Simulation summary

| Compound | Symmetry | Functional | Result |
|---|---|---|---|
| CuAu3Be4 | R3 | r2SCAN meta-GGA | volume of the unit cell (hexagonal axes) 292.1 Å³; number of atoms in the cell 24 |
| CdCa5 | C2/m | PET-OMat-S (machine-learned potential) | unit-cell volume (12 atoms) 453.1 Å³ |
| scheelite-type CaSeO4 | - | DFT (PBE) | unit cell volume 311.5 Å³; number of formula units Z 4 |
| Ir2GdKS6 | P4/mmm | MACE-MPA-0 (machine-learned potential) | unit cell volume 204.9 Å³; number of formula units Z 1; volume per atom 20.49 Å³ |